{"compound": "CuPt-ordered In2AsP", "space_group": "R3m", "system": "As on In's site, site 3a at 0 0 0", "method": "r2SCAN+rVV10 with HSE06 band edges", "remark": "further charges may be stable", "number of singly occupied orbitals in the +2 charge state": 0.00, "number of singly occupied orbitals in the +1 charge state": 1, "number of singly occupied orbitals in the 0 charge state": 0.00}
{"compound": "triclinic C₂₈H₃₄CuN₄O₆", "space_group": "P1̄", "method": "r2SCAN+rVV10", "mh* (14° from c) [m_e]": 42}
{"compound": "tetragonal Li₂BaTiO₄", "space_group": "I4̄2m", "method": "HSE06+BSE", "binding energy Eb of the lowest-energy direct exciton [eV]": 1.618, "excitation energy of the lowest-lying bright excitonic state [eV]": 4.917, "refractive index n at 589 nm with electron-hole interaction": 2.022}
{"compound": "hexagonal MgRuP", "space_group": "P6̄2m", "method": "r²SCAN", "ratio of absorption cross-section to particle volume for a small sphere suspended in water at wavelengths of 400 to 700 nm [μm²/μm³]": 15, "ratio of absorption cross-section to particle volume for a small sphere suspended in water at wavelengths of 700 to 1350 nm [μm²/μm³]": 5.6}
{"compound": "monoclinic K₂Mn₂C₁₂O₁₂·2H₂O", "space_group": "P2₁/c", "method": "r2SCAN+rVV10", "EFG Vzz (K) [×10²¹ V/m²]": 1.04, "K-site field-gradient asymmetry parameter": 0.67, "abs(CQ) for K [MHz]": 1.52, "highest zero-field quadrupole resonance frequency of the K nuclei [MHz]": 0.815, "EFG Vzz (Mn) [×10²¹ V/m²]": 4.04, "Mn-site field-gradient asymmetry parameter": 0.50}
{"compound": "rhombohedral VMo₂C₂", "space_group": "R3̄m", "method": "GGA-PBEsol", "mass density [g/cm^3]": 8.19, "ΔE vs. competing phases [meV/atom]": 77, "density of states at the Fermi level [per eV per atom]": 0.52}
{"compound": "rhombohedral Li₅Tl₂", "space_group": "R3̄m", "method": "r²SCAN", "resistivity ρa at room temperature [uOhm cm]": 19, "ρ (I ∥ c) at room temperature [uOhm cm]": 21}
{"compound": "rhombohedral RbLiTlBi", "space_group": "R3m", "method": "r2SCAN+rVV10", "EFG Vzz (Rb) [×10²¹ V/m²]": -1.10, "Rb-site field-gradient asymmetry parameter": 0.00, "abs(CQ) for Rb [MHz]": 3.55, "highest zero-field quadrupole resonance frequency of the Rb nuclei [MHz]": 1.77, "EFG Vzz (Li) [×10²¹ V/m²]": 0.186, "Li-site field-gradient asymmetry parameter": 0.00}